Simulation summary

| Compound | Space group | Theory | Separation of the closest pair of atoms [angstrom] |
|---|---|---|---|
| NiNbO₄ | C2/m | DFT (r2SCAN) | 1.784 |
| SrY₂F₈ | C2 | hybrid DFT (HSE06) | 2.187 |